When K3DyF6 in R3m is calculated with r²SCAN, the conventional cell volume (hexagonal axes) is 631.2 Å³ and the number of atoms in the cell is 30.

We ran MACE-MPA-0 (machine-learned potential) on Cu<sub>3</sub>TlO<sub>2</sub> in P2 and found that its conventional cell volume (12 atoms) is 200.8 Å³ and its volume per atom is 16.74 Å³.

When PtBa<sub>2</sub>Se in R-3m is calculated with r2SCAN+rVV10, the unit-cell volume (hexagonal axes, Z = 3) is 408.6 Å³.

We ran r²SCAN on Al<sub>2</sub>ZnSe<sub>4</sub> in Imma and found that its conventional cell volume (Z = 4) is 600.3 Å³.

We ran r²SCAN on Ca2NiAu3Ga4 in P-4m2 and found that its conventional cell volume (Z = 1) is 192.6 Å³.

When YNa<sub>3</sub>Br<sub>6</sub> in P2<sub>1</sub>/c is calculated with r²SCAN, the unit cell volume is 592.6 Å³, the number of atoms in the cell is 20 and the volume per atom is 29.63 Å³.

We ran HSE06 on AgHg2AlS4 in I-42m and found that its unit cell volume (Z = 2) is 377.8 Å³.

We ran PET-MAD-S 1.6+D3(BJ) (machine-learned potential) on ZnGeN<sub>2</sub> in R-3m and found that its volume of the conventional unit cell (hexagonal axes) is 112.5 Å³, its number of atoms in the cell is 12 and its volume per atom is 9.374 Å³.

When GaHf<sub>5</sub>Ge<sub>3</sub> in P6<sub>3</sub>/mcm is calculated with r²SCAN, the cell volume (18 atoms) is 329.0 Å³ and the volume per atom is 18.28 Å³.

We ran PET-OMat-S (machine-learned potential) on NbHfSi in Ima2 and found that its unit-cell volume is 209.9 Å³ and its number of atoms in the cell is 12.

We ran r²SCAN on ScZnO<sub>2</sub> in P3 and found that its cell volume V (Z = 18) is 892.8 Å³.

When ZnNiBaGe<sub>2</sub> in F222 is calculated with SevenNet-0 (machine-learned potential), the unit cell volume is 411.4 Å³, the number of formula units Z is 4 and the volume per atom is 20.57 Å³.

When Ba<sub>3</sub>SiS<sub>5</sub> in Pnma is calculated with r2SCAN+rVV10, the conventional cell volume (36 atoms) is 967.0 Å³ and the volume per atom is 26.86 Å³.

We ran r²SCAN on AuMg<sub>3</sub> in P2<sub>1</sub>3 and found that its unit-cell volume is 349.0 Å³ and its number of atoms in the cell is 16.

We ran r2SCAN+rVV10 on K2GaP2 in P21/c and found that its volume of the conventional unit cell is 1137 Å³ and its number of atoms in the cell is 40.

When rutile GeO2 in P42/mnm is calculated with r²SCAN, the unit cell volume (6 atoms) is 56.08 Å³.